First-principles data

Sr₃Sc₂HfO₉ [P3̄m1, trigonal]; GGA-PBEsol; computed electronic band gap 0.00 eV
BaSnF₆ (barium hexafluorostannate) [R3̄, rhombohedral], hydrogen interstitial, in the growth that favours it most; r2SCAN with HSE06 band edges; formation energy E_f of the defect with charge +1 for a Fermi level at the top of the valence band -3.62 eV; formation energy E_f of the defect with charge 0 for a Fermi level at the top of the valence band 2.98 eV; formation energy E_f of the defect with charge -1 for a Fermi level at the top of the valence band 8.64 eV
Zr₅Ge₃(101̄0)/AlGaAs₂(112) [zincblende (110)] stack; r2SCAN+rVV10; shortest nearest-neighbour distance across the interface 2.62 Å; dipole-induced potential shift at the interface -0.97 eV
Rb₃KAg₂Sb₂ [Pm, monoclinic]; HSE06 hybrid DFT; computed electronic band gap 1.74 eV
CaCuF₆ [C2/m, monoclinic]; r2SCAN meta-GGA (remark: elastically unstable); elastic stiffness constant C11 42.5 GPa; elastic stiffness constant C12 56.5 GPa; elastic stiffness constant C13 39.3 GPa; elastic stiffness constant C22 105 GPa; elastic stiffness constant C23 62.9 GPa; elastic stiffness constant C33 141 GPa
La₂Pt₄Ga₃ [Cmce, orthorhombic]; r2SCAN meta-GGA; absorptive part of the interband relative permittivity at 3 eV 14; absorptive part of the interband relative permittivity at 5 eV 8.7
Y₃Ru₂Zn [P4/mmm, tetragonal]; r2SCAN meta-GGA; bulk elastic modulus 91 GPa
C₇H₇NO₆Sr [P1̄, triclinic], nitrogen vacancy; r2SCAN+rVV10 with HSE06 band edges; no. of unpaired e⁻ (charge 0) 1; no. of unpaired e⁻ (charge -1) 0.00
Hf2TiSnB4 [P-6m2]; r2SCAN meta-GGA; intrinsic (phonon-limited) resistivity along the easy transport direction at room temperature 8.76 μΩ·cm; ρ_max/ρ_min over crystal directions 1.48; ρph(77 K) from Ziman's formula with r2SCAN 1.17 μΩ·cm; temperature coefficient of resistivity (TCR) due to electron-phonon scattering at room temperature, calculated with r2SCAN 0.422 % per K; Drude momentum relaxation time at room temperature calculated with r²SCAN 28.5 fs; r2SCAN plasma frequency 4.18 eV
Sr₂Y₂Sn₂O [I4/mmm, tetragonal]; r2SCAN meta-GGA; Y 4d electron count per atom (filled states) 1.8; centre of gravity of the occupied Y 4d states with respect to the Fermi energy -2.87 eV; Sn 5s electron count per atom (filled states) 1.5; centre of gravity of the occupied Sn 5s states with respect to the Fermi energy -7.12 eV; Sn 5p electron count per atom (filled states) 3.9; centre of gravity of the occupied Sn 5p states with respect to the Fermi energy -1.59 eV
AgIrF₇ [Pnma, orthorhombic]; r2SCAN meta-GGA; largest local spin moment inside an integration sphere 0.92 Bohr magnetons; min E(other magnetic orders) − min E(altermagnetic orders) -8.5 meV per magnetic atom
K₂CdN₁₂ [C2/m, monoclinic]; DD-r2SCANH; computed largest energy gap near the Fermi level 6.432 eV; computed gap between the highest occupied and lowest unoccupied levels 6.432 eV
Zr₃Te [P4/mmm, tetragonal]; r2SCAN meta-GGA; unscreened Drude plasma frequency ħω_p 3.84 eV; minimum principal-axis bare plasma energy ħω_p,min 3.43 eV; lowest-energy plasmon 17.70 eV; αs (opaque sample) 45 %; T_vis of a 10 nm film 24 %; width of the energy range where the principal components of Re ε differ in sign 0.00 eV
C₂₀H₁₄O₂ [P1̄, triclinic], hydrogen vacancy, site 2i at 0.46 0.85 0.29; HSE06 hybrid DFT; donor level (+1/0) above Ev 1.01 eV; donor level (+1/0) below Ec 2.57 eV; acceptor level (0/-1) above Ev 3.24 eV; acceptor level (0/-1) below Ec 0.34 eV
BaCdOSe [P6₃mc, hexagonal], +0.75% biaxial strain in the (0001) plane; rMS-RPBEl; strain energy 0.741 meV per atom; ⟨σ∥⟩ (tension positive) 0.671 GPa
MgZrNiCu [F4̄3m, cubic]; r2SCAN meta-GGA; Zr 4d electron count per atom (filled states) 3.5; centre of gravity of the occupied Zr 4d states with respect to the Fermi energy -2.22 eV; Ni 3d electron count per atom (filled states) 8.9; centre of gravity of the occupied Ni 3d states with respect to the Fermi energy -1.83 eV; Cu 3d electron count per atom (filled states) 9.7; centre of gravity of the occupied Cu 3d states with respect to the Fermi energy -3.43 eV